Calculated properties

With r²SCAN, we obtain for SrCaMgZn (F-43m, No. 216) a N(E_F) of 0.79 per eV per atom. Calculations on SrMgSbF (P4/nmm, No. 129) with r²SCAN yield a V_zz at the F nucleus of -1.44 ×10²¹ V/m² and an asymmetry parameter of the electric field gradient at F of 0.00. Calculations on Sc2Mg3Ag2Au (P-4m2, No. 115) with r²SCAN yield a ρλ figure of merit along the worst transport axis of 16.6 ×10⁻¹⁶ Ω m². With HSE, we obtain for CsNaHfS3 (Cmcm, No. 63) a theoretical smallest direct gap of 2.98 eV, a theoretical E_g^SOC of 2.93 eV and a theoretical smallest same-k valence-to-conduction gap with SOC of 2.98 eV. With GGA-PBEsol, we obtain for stannite Ag2ZnSiS4 a m_e* of 0.19 mₑ. Calculations on Ca6Fe2O (Fm-3m, No. 225) with PBEsol+DMFT yield a maximum dynamically screened moment of a d shell in the paramagnetic state of 2.964 μB and a max. d-shell μ_inst of 2.999 μB. With r²SCAN, we obtain for Cu3Au-type TiIr3 (at 300 kelvin) a frequency below which phonons contribute 50% of κ_L of 85 cm-1 and a frequency below which phonons contribute 90% of κ_L of 152 cm-1. With r²SCAN+rVV10, we obtain for Rb2Cd5As4 (Cmcm, No. 63) a stiffness coefficient c44 of 14.0 GPa, a stiffness coefficient c55 of 10.0 GPa and a stiffness coefficient c66 of 17.8 GPa. With LDA, we obtain for Pt2CoPdNi4Si4 (Amm2, No. 38) a theoretical energy band gap of 0.0 eV. With r²SCAN, we obtain for filled skutterudite SmFe4P12 a N(E_F) of 0.37 per eV per atom. Calculations on Ca3CdON2 (P4/mmm) with r²SCAN yield an in-plane (ab) electron effective mass of 0.56 mₑ and a m_e* along c of 4.5 mₑ. Calculations on a Sr5YSe6(131) slab (C2/m, No. 12) (Se termination above Sr5YSe4) with r²SCAN+rVV10 yield a vacuum work function of 1.9 eV. Calculations on Ca10Bi3Sb3 (P-62m, No. 189) with r²SCAN+rVV10 yield a DOS at the Fermi level (SOC included) of 0.09 per eV per atom. With r²SCAN, we obtain for Y2MgS4 (Cmc21) (remark: without LO-TO splitting) a top zone-centre optical mode of 342 cm-1. Calculations on Ti5SnIn2O2 (I4/mmm) with MACE-MPA-0 (machine-learned potential) yield a VRH shear modulus G of 35.76 GPa, an aggregate Young's modulus Y (VRH) of 97.90 GPa, a maximum zone-centre vibrational frequency of the computational cell of 418.9 cm-1, a polycrystalline Poisson's ratio ν (Hill average) of 0.369, a longitudinal sound velocity v_l (polycrystalline) of 5.158 km s⁻¹ and a polycrystalline transverse sound velocity of 2.351 km s⁻¹. With r²SCAN, we obtain for Zr2Rh6B (Fm-3m, No. 225) a ⟨q_Bader⟩(Zr) of 1.80 e, a ⟨q_Bader⟩(Rh) of -0.63 e and a ⟨q_Bader⟩(B) of 0.17 e.